niobium nickel germanide (NbNiGe) (F$\bar{4}$3m, #216) was studied in TM, where its volume of the unit cell (12 atoms) equals 184.4 Å³ and its volume per atom equals 15.36 Å³.

rhenium phosphide (Re$_2$P) (Pnma, #62) was studied in PBEsol, at 300 K with vibrations, on the crystal relaxed again in that, where its volume of the unit cell (Z = 4) equals 162.7 Å³.

potassium lead tantalum oxide (K$_2$PbTa$_2$O$_7$) (I4/mmm, #139) was studied in SevenNet-0 (machine-learned potential), where its volume of the unit cell (24 atoms) equals 358.7 Å³ and its volume per atom equals 14.94 Å³.

V$_4$C$_2$AsSe (P$\bar{6}$m2, #187) was studied in DFT (PBEsol), where its volume of the unit cell equals 93.33 Å³ and its number of formula units Z equals 1.

Within PET-OMAD-S (machine-learned potential), Y2ScZrP4 (P2/m) is found to have a volume of the unit cell (Z = 1) of 158.4 Å³.

Within r2SCAN+rVV10, bismuth indium selenide (Bi$_2$In$_2$Se$_5$) (P$\bar{3}$m1, #164) is found to have a volume of the unit cell of 244.3 Å³, a number of formula units Z of 1 and a volume per atom of 27.14 Å³.

Within r2SCAN meta-GGA, titanium indium phosphide (Ti$_2$InP) (P6$_3$/mmc, #194) is found to have a volume of the unit cell of 145.0 Å³ and a number of formula units Z of 2.

nickel palladium silicide (Ni$_7$PdSi$_4$) (I$\bar{4}$2m, #121) was studied in HSE12, where its volume of the unit cell equals 297.0 Å³, its number of formula units Z equals 2 and its volume per atom equals 12.38 Å³.

gold bismuth chloride (Au$_2$BiCl) (R3m, #160) was studied in DFT (PBE), where its volume of the unit cell (hexagonal axes, 12 atoms) equals 348.7 Å³ and its volume per atom equals 29.06 Å³.

the Fe-Pt-Zn compound FePt$_2$Zn (P4/mmm, #123) was studied in r2SCAN meta-GGA, where its volume of the unit cell equals 56.16 Å³ and its number of atoms in the cell equals 4.

indium gallium nitride (InGa$_3$N$_4$) (R3m, #160) was studied in DFT (PBE), where its volume of the unit cell (hexagonal axes) equals 307.6 Å³ and its number of formula units Z equals 3.

Within HSE06 hybrid DFT, Zn$_4$OSe$_3$ (P$\bar{4}$3m, #215) is found to have a volume of the unit cell (Z = 1) of 158.6 Å³.